Simulation summary

r2SCAN+U gives FeIn2O4 (I41/amd) (temperature: 600 K) a lattice thermal conductivity along the a axis within a single 100 nm grain of 3.3 W/mK, an intragrain lattice thermal conductivity along b for a grain size of 100 nm of 3.3 W/mK and a c-axis κ_ph within one 100 nm crystallite of 3.2 W/mK.